{"formula": "Y-Pt-Sn compound Y₆PtSn₂", "sg": "P6̄2m", "xc": "r2SCAN", "maximum ρλ over the transport axes [×10⁻¹⁶ Ω m²]": 84.8, "transport spin polarisation [%]": 16}